First-principles data

Within GGA-PBEsol, LiInO2 (I41/amd) is found to have an atomic volume of 10.9 Å3/atom.

KInO2 (R-3m) was studied in optB86b-vdW, where its atomic volume equals 14.6 Å3/atom.